MgCo4Te2Se3 in P1
functional: PBEsol+DMFT
electronic specific heat coefficient: 47.27 mJ/(mol K²)

Mo3Au5 in Cmmm, on the lattice of Cr3Au5
functional: PBEsol+DMFT
electronic specific heat coefficient: 36.376 mJ/(mol K²)

Mn₈TiV₃ in No. 115
functional: PBEsol+DMFT
electronic specific heat coefficient: 81.67 mJ/(mol K²)

Ta2WRh in Fm-3m
functional: PBEsol+DMFT
electronic specific heat coefficient: 8.944 mJ/(mol K²)

PdAg6 in R-3m
functional: PBEsol+DMFT
electronic specific heat coefficient: 4.130 mJ/(mol K²)

Ni2Ge in P63/mmc, -1% biaxial strain in the (11-20) plane
functional: PBEsol+DMFT
electronic specific heat coefficient: 5.223 mJ/(mol K²)

Al₅Co₂Ir₂Ni in No. 1, Cm ordering
functional: PBEsol+DMFT
electronic specific heat coefficient: 25.39 mJ/(mol K²)

NiOZr₃ in No. 63, (010) in-plane biaxial strain of +1.5%, no out-of-plane cell relaxation
functional: PBEsol+DMFT
electronic specific heat coefficient: 9.210 mJ/(mol K²)

Fe3Sn2 in R-3m, +3% uniaxial strain along [0001], other dimensions held
functional: PBEsol+DMFT
electronic specific heat coefficient: 131.50 mJ/(mol K²)

NbAuAl2 in P4/mmm
functional: PBEsol+DMFT
electronic specific heat coefficient: 3.600 mJ/(mol K²)

P₈Sc₃Ti₅ in No. 166
functional: PBEsol+DMFT
electronic specific heat coefficient: 19.49 mJ/(mol K²)

As₂HfMn₂ in No. 139, +1% equibiaxial strain in (110)
functional: PBEsol+DMFT
electronic specific heat coefficient: 14.655 mJ/(mol K²)

CrCuGa₂Ir₂Ti₂ in No. 115
functional: PBEsol+DMFT
electronic specific heat coefficient: 43.048 mJ/(mol K²)

Cu₂Mo in No. 139
functional: PBEsol+DMFT
electronic specific heat coefficient: 5.205 mJ/(mol K²)

C₄CrMo₄Ta in No. 10
functional: PBEsol+DMFT
electronic specific heat coefficient: 22.50 mJ/(mol K²)

TiAl5 in C2/m, (010) surface, 17.1 Å film
functional: PBEsol+DMFT
electronic specific heat coefficient: 8.946 mJ/(mol K²)

B₄Co₂CrMg in No. 47
functional: PBEsol+DMFT
electronic specific heat coefficient: 10.576 mJ/(mol K²)

Ta2W2MoN5 in P3m1
functional: PBEsol+DMFT
electronic specific heat coefficient: 10.05 mJ/(mol K²)

InRh₂Ta₂, (001) film, slab thickness of about 8 Å, indexed in the ordered cell, Ta atoms nearest the surface replaced with Nb
functional: PBEsol+DMFT
electronic specific heat coefficient: 11.660 mJ/(mol K²)

OV₆ in No. 162
functional: PBEsol+DMFT
electronic specific heat coefficient: 35.077 mJ/(mol K²)

Bi₂HfP₂Ti₃ in No. 156
functional: PBEsol+DMFT
electronic specific heat coefficient: 7.488 mJ/(mol K²)

V6Mn4CoPd in I4/mmm
functional: PBEsol+DMFT
electronic specific heat coefficient: 77.08 mJ/(mol K²)

Al₂PtRu in No. 225, with the lattice vectors of PtNiAl₂
functional: PBEsol+DMFT
electronic specific heat coefficient: 2.392 mJ/(mol K²)

AlMoTaW in No. 139
functional: PBEsol+DMFT
electronic specific heat coefficient: 10.288 mJ/(mol K²)